Task: estimate the r2SCAN+rVV10 shifted to the HSE06 gap result for AgCe2CsS5 (No. 140).
Answer: calculated E_onset − E_g 0.12 eV, direct absorption onset at α = 10 μm⁻¹ 1.39 eV, direct contribution to the absorption coefficient at 589 nm 39 per μm and ideal solar cell efficiency for a 0.5 μm thick absorber with direct absorption only 29.0 %

Task: estimate the r2SCAN+SOC result for CoMoP (No. 189).
Answer: spin magnetization 0.06 T

Q: What does r2SCAN+U give for Ca2AgNi2V3O12 (I41/acd) (remark: the magnetic order is undecided)?
A: The maximum local moment m_max is 1.70 μB, the J_s is 0.00 T and the energy of the lowest non-ferromagnetic order relative to the ferromagnetic state is -1 meV per magnetic atom.

Q: What does HSE give for Re substituting for Zn in ilmenite-type ZnGeO3 (R-3) (1 in 8) (remark: doubtful: the moment doesn't fit the electron count, so bands are partly filled on this k-mesh)?
A: The calculated largest spacing between adjacent energy levels near the Fermi level is 2.950 eV, the calculated occupied-unoccupied gap is 0.000 eV, the total spin moment m_s of the cell is 1.25 μB and the maximum local spin moment is 1.156 μB.

Q: What does r2SCAN+U and HSE06 give for Co3Mg2CuO8 (No. 160) (remark: signs depend on the cell's orientation)?
A: The piezoelectric coefficient e15 is -0.04 C/m2, the piezoelectric coefficient e22 is -0.08 C/m2, the piezoelectric coefficient e31 is 0.04 C/m2 and the piezoelectric coefficient e33 is 0.49 C/m2.

Q: What does r2SCAN+rVV10 with HSE06 band edges give for CH/BiITe bilayer?
A: The E_c(CH) - E_c(BiITe) is 3.53 eV.

Task: estimate the r²SCAN result for InNi2Tm4Ge4 (No. 12).
Answer: electron occupation of the 5d subshell per thulium atom 2.2, band center ε_5d − E_F of occupied Tm states -2.73 eV, electron occupation of the 3d subshell per nickel atom 8.9, band center ε_3d − E_F of occupied Ni states -2.04 eV, electron occupation of the 5s subshell per indium atom 1.0 and band center ε_5s − E_F of occupied In states -6.24 eV

Task: estimate the r²SCAN result for Ba2Rh3AuSn4 (P-4m2).
Answer: electron occupation of the 5p subshell per barium atom 6.0, band center ε_5p − E_F of occupied Ba states -13.36 eV, electron occupation of the 4d subshell per rhodium atom 8.6, band center ε_4d − E_F of occupied Rh states -2.01 eV, electron occupation of the 5d subshell per gold atom 9.7 and band center ε_5d − E_F of occupied Au states -5.04 eV

Q: What does r2SCAN+rVV10 give for PuCsGeS4 (No. 2)?
A: The energy above the ground-state hull is 0.0 meV/atom, the energy of cohesion is 4.38 eV atom⁻¹, the ρ_calc is 4.93 g/cc and the SOC-corrected formation energy is -1.384 eV atom⁻¹.

Task: estimate the r2SCAN+SOC result for Pt12Rh3Ni (No. 123).
Answer: spin magnetization 0.35 T

Task: estimate the GGA-PBEsol result for a (100)-oriented CuRbCl3 surface (No. 139) (6.8 Å thick film).
Answer: surface EA 5.8 eV

Task: estimate the r²SCAN result for Mo2W4Ta3 (No. 164).
Answer: ρ × λ (worst axis) 10.6 ×10⁻¹⁶ Ω m²